Computed values

Li2PbP2O7 in No. 155 by r²SCAN shifted to the HSE06 gap → onset of direct absorption at 1 per μm 6.03 eV, calculated onset above band gap 0.10 eV, onset of direct absorption at 10 per μm 6.28 eV, direct absorption at 589 nm 0.00 per μm, efficiency of an ideal solar cell 0.5 μm thick by direct absorption 0.0 %
Mg2V(PO4)(P2O7) in No. 14 by r²SCAN+U shifted to the HSE06 gap → onset of direct absorption at 1 per μm 3.54 eV, calculated onset above band gap 0.17 eV, onset of direct absorption at 10 per μm 4.95 eV, direct absorption at 589 nm 0.00 per μm, efficiency of an ideal solar cell 0.5 μm thick by direct absorption 0.6 %
Cm2BrCl5 in No. 6 by r²SCAN+rVV10 shifted to the HSE06 gap → onset of direct absorption at 1 per μm 5.27 eV, calculated onset above band gap 0.02 eV, onset of direct absorption at 10 per μm 5.35 eV, direct absorption at 589 nm 0.00 per μm, efficiency of an ideal solar cell 0.5 μm thick by direct absorption 0.0 %
Rb2CrH5 in No. 123 by r²SCAN shifted to the HSE06 gap → onset of direct absorption at 1 per μm 4.65 eV, calculated onset above band gap 0.77 eV, onset of direct absorption at 10 per μm 5.51 eV, direct absorption at 589 nm 0.00 per μm, efficiency of an ideal solar cell 0.5 μm thick by direct absorption 0.0 %
CaGeI4 in No. 12 by r²SCAN+rVV10 shifted to the HSE06 gap → onset of direct absorption at 1 per μm 3.23 eV, calculated onset above band gap 0.20 eV, onset of direct absorption at 10 per μm 3.59 eV, direct absorption at 589 nm 0.00 per μm, efficiency of an ideal solar cell 0.5 μm thick by direct absorption 2.5 %
HgS2O6F2 in No. 147 by r²SCAN+rVV10 shifted to the HSE06 gap → onset of direct absorption at 1 per μm 5.48 eV, calculated onset above band gap 0.66 eV, onset of direct absorption at 10 per μm 5.89 eV, direct absorption at 589 nm 0.00 per μm, efficiency of an ideal solar cell 0.5 μm thick by direct absorption 0.0 %
boron oxide-II by r²SCAN shifted to the HSE06 gap → onset of direct absorption at 1 per μm 10.92 eV, calculated onset above band gap 0.29 eV, onset of direct absorption at 10 per μm 11.25 eV, direct absorption at 589 nm 0.00 per μm, efficiency of an ideal solar cell 0.5 μm thick by direct absorption 0.0 %
KB3N2H12 in No. 63 by r²SCAN shifted to the HSE06 gap → onset of direct absorption at 1 per μm 7.32 eV, calculated onset above band gap 0.60 eV, onset of direct absorption at 10 per μm 7.66 eV, direct absorption at 589 nm 0.00 per μm, efficiency of an ideal solar cell 0.5 μm thick by direct absorption 0.0 %